{"formula": "Cr8Co", "sg": "I4/mmm", "case": "+3% biaxial strain in the (001) plane", "xc": "PBEsol+DMFT", "electronic heat capacity coefficient [mJ/(mol K²)]": 67.149}
{"formula": "trigonal Co₂C (dicobalt carbide)", "sg": "P3̄1m, #162", "xc": "PBEsol+DMFT", "electronic heat capacity coefficient [mJ/(mol K²)]": 10.203}
{"formula": "tetragonal ScZr₃In₄", "sg": "P4/mmm, #123", "xc": "r²SCAN", "energy above the convex hull [meV per atom]": 0.0, "cohesive energy (E_coh) [eV atom⁻¹]": 4.30, "Fermi-level density of states [per eV per atom]": 0.56, "bare linear specific-heat coefficient γ_b [mJ/(mol K²)]": 10.64, "mass density [g/cm³]": 7.34}
{"formula": "tetragonal Hf₂NbAl", "sg": "P4/mmm, #123", "xc": "r2SCAN, harmonic", "ratio of the frequencies just above and just below the lowest phonon gap in r2SCAN (1 for a gapless spectrum)": 1.38, "DFT-r2SCAN zero point energy [meV per atom]": 28.2, "S_vib(298 K, r2SCAN) [J/(mol K)]": 146.4}
{"formula": "a-Sb₅₇In₁₁Te₁₈Se₁₄", "xc": "r2SCAN+rVV10", "remark": "a learned potential made the glass", "S_vib(300 K) [k_B per atom]": 5.80, "E_ZPE [meV per atom]": 18.4}
{"formula": "rhombohedral Rh₄Zn₃In", "sg": "R3̄m, #166", "xc": "r²SCAN", "energy above the convex hull [meV per atom]": 6, "cohesive energy (E_coh) [eV atom⁻¹]": 4.04, "Fermi-level density of states [per eV per atom]": 0.39, "bare linear specific-heat coefficient γ_b [mJ/(mol K²)]": 7.36, "mass density [g/cm³]": 10.63}
{"formula": "tetragonal Hf₄PtCo", "sg": "P4/mmm, #123", "xc": "PBEsol+DMFT", "electronic heat capacity coefficient [mJ/(mol K²)]": 19.512}
{"formula": "triclinic K₃Pb₅ThF₁₇", "sg": "P1, #1", "case": "element: F", "xc": "r2SCAN, harmonic", "ratio of the frequencies just above and just below the lowest phonon gap in r2SCAN (1 for a gapless spectrum)": 1.09, "DFT-r2SCAN zero point energy [meV per atom]": 33.1, "S_vib(298 K, r2SCAN) [J/(mol K)]": 897, "centroid of the r2SCAN partial phonon DOS of F [cm^-1]": 219, "fluorine mean force constant ⟨F⟩ calculated with r2SCAN [N/m]": 63, "square root of the one-axis MSD of fluorine atoms at 0 K calculated with the r²SCAN functional [Å]": 0.0722}
{"formula": "tetragonal ScHf₃As₄", "sg": "I4/mmm, #139", "xc": "r²SCAN", "energy above the convex hull [meV per atom]": 48, "cohesive energy (E_coh) [eV atom⁻¹]": 5.54, "Fermi-level density of states [per eV per atom]": 0.36, "bare linear specific-heat coefficient γ_b [mJ/(mol K²)]": 6.88, "mass density [g/cm³]": 9.23, "formation enthalpy with spin-orbit coupling [eV atom⁻¹]": -1.216}
{"formula": "tetragonal BaRh₂GeP", "sg": "I4mm, #107", "xc": "r²SCAN", "energy above the convex hull [meV per atom]": 0.0, "cohesive energy (E_coh) [eV atom⁻¹]": 5.03, "Fermi-level density of states [per eV per atom]": 0.39, "bare linear specific-heat coefficient γ_b [mJ/(mol K²)]": 4.60, "mass density [g/cm³]": 7.12}
{"formula": "SrCo2Sb2", "sg": "I4/mmm", "case": "(100) surface, 8.6 Å film", "xc": "PBEsol+DMFT", "electronic heat capacity coefficient [mJ/(mol K²)]": 36.690}
{"formula": "tetragonal Y₃MgPd₁₂", "sg": "P4/mmm, #123", "xc": "r²SCAN", "energy above the convex hull [meV per atom]": 11, "cohesive energy (E_coh) [eV atom⁻¹]": 4.72, "Fermi-level density of states [per eV per atom]": 0.65, "bare linear specific-heat coefficient γ_b [mJ/(mol K²)]": 24.5, "mass density [g/cm³]": 9.75}